Simulation summary

## elpasolite Cs2NaLaBr6 (Fm-3m)
r²SCAN and r²SCAN+rVV10 results
remark: has imaginary modes
high-frequency dielectric constant: 2.92
RI: 1.71
birefringence: 0.000
optical reflectivity at photon energies below Eg: 0.068
electronic polarizability: 35.1 Å³ per formula unit
highest polar LO phonon frequency: 221 cm⁻¹

## Na2LiAgAu2Se3 (C2/m)
r²SCANh results
high-frequency dielectric constant: 4.85
frequency of the lowest Γ-point optical mode: -5 cm⁻¹
highest Γ-point phonon frequency including LO–TO splitting: 292 cm⁻¹

## chromium hafnium fluoride CrHfF6 (I4/mmm)
HSE06 results
high-frequency dielectric constant: 2.01
RI: 1.42
birefringence: 0.001
optical reflectivity at photon energies below Eg: 0.030
electronic polarizability: 8.30 Å³ per formula unit

## cesium tungsten bromide Cs2WBr6 (Fm-3m)
HSE06 results
high-frequency dielectric constant: 3.54
RI: 1.88
birefringence: 0.000
optical reflectivity at photon energies below Eg: 0.094
electronic polarizability: 33.3 Å³ per formula unit